Simulation summary

P$\bar{3}$m1 PtSe$_2$(0001)/P6$_3$/m Si$_3$N$_4$(0001) interface
functional: r2SCAN+rVV10 with HSE06 band edges
remark: this method failed a lab check: a barrier's change between two metals on one substrate
electron barrier: 5.05 eV
hole barrier: 0.741 eV

Mg$_3$CdSb$_8$ [P1, triclinic]
functional: r2SCAN+rVV10
shear modulus: 14 GPa
Young's modulus: 37 GPa

CaHfNbIr$_2$ [I$\bar{4}$m2, tetragonal]
functional: r2SCAN
absorption of a small sphere in water (400 to 700 nm): 15 μm²/μm³
absorption of a small sphere in water (700 to 1350 nm): 7.1 μm²/μm³

Tb$_2$FeGa$_6$ [Fm$\bar{3}$m, cubic]
functional: r2SCAN
shear modulus: 32 GPa
Young's modulus: 85 GPa

C12H12N2O5 [P-1]
functional: r2SCAN+rVV10
mean Bader basin volume (C): 8.6 Å³
mean Bader basin volume (H): 5.8 Å³
mean Bader basin volume (O): 15.9 Å³
mean Bader basin volume (N): 9.0 Å³

K4CaAl2H12 [R-3m]
functional: r2SCAN
mass that the first step gives off as H2: 2.30 %

La4FeGe [P-1]
functional: r2SCAN
nearest neighbours (Fe–Fe): 2.30 Å
nearest neighbours (La–Fe): 2.74 Å
nearest neighbours (La–Ge): 3.14 Å

KSr$_2$PuO$_5$ [Immm, orthorhombic]
functional: r2SCAN
formation energy: -2.87 eV per atom

SrY$_2$S$_4$ [I$\bar{4}$2d, tetragonal]
functional: r2SCAN
field gradient Vzz (Sr): 3.79 ×10²¹ V/m²
field gradient's asymmetry (Sr): 0.00
quadrupole coupling size (Sr): 28.0 MHz
highest NQR line (Sr): 4.66 MHz
field gradient Vzz (Y): 7.62 ×10²¹ V/m²
field gradient's asymmetry (Y): 0.43

MgIrP [Pnma, orthorhombic]
functional: r2SCAN
states at the Fermi level per eV per atom of its element (Ir 5d): 0.35
states at the Fermi level per eV per atom of its element (P 3p): 0.26

rutile PbO$_2$(100) slab, 10.0 Å film
functional: r2SCAN
calculated band gap: 0.61 eV
observed: bulk PbO2 (β, P42/mnm): optical gap 1.7 eV

SrAlSiN$_3$ [P2$_1$, monoclinic], at 300 K
functional: r2SCAN
cubic forces at classical thermal displacements percent of harmonic: 12
four phonon percent of heat carrying phonons scattering: 5
tunnelling percent of conductivity: 2

hcp Fe
functional: r2SCAN
colour CIELAB (L*): 79
colour CIELAB (a*): 4
colour CIELAB (b*): 0.00
colour CIELAB (C*): 4

CsEuTaS$_4$ [P2$_1$/m, monoclinic]
functional: r2SCAN+rVV10
hole mass (along b): 44 m_e

Mg2MoPt9 [P4/mmm]
functional: r2SCAN
field gradient Vzz (Mg): 0.09 ×10²¹ V/m²
field gradient's asymmetry (Mg): 0.00
quadrupole coupling size (Mg): 0.447 MHz
highest NQR line (Mg): 0.134 MHz
field gradient's asymmetry (Mo): 0.00

La$_2$AgGa$_7$ [P4mm, tetragonal]
functional: r2SCAN
shear modulus: 30.1 GPa
Young's modulus: 79.8 GPa
Poisson ratio: 0.32
density: 7.06 g/cm³
hydrostatic bulk modulus: 74.9 GPa